First-principles data

| Formula | System | Method | Remark | E_sol relative to the pure solute element [eV] |
|---|---|---|---|---|
| beta-molybdenum diboride | dilute substitutional O impurity at the B site (O_B) | DFT-r2SCAN | with a chemical potential of -0.3 eV for the replaced atom | 0.95 |